First-principles data

FeNiPdPt [Pmmm] by PBE -> magnetic moment per formula unit 4.73 μB
B₂Be₃N₂O₃ [Cmc2₁] by PBE -> net magnetic moment 0.00 μB/formula unit
As₂MnNi₂V [P4̄m2] by r2SCAN -> net moment per formula unit 6.0 μB
Cu₃MoTi₄ [P4/mmm] by LDA (remark: other calculations of this phase find no net moment) -> net magnetic moment 1.27 μB per formula unit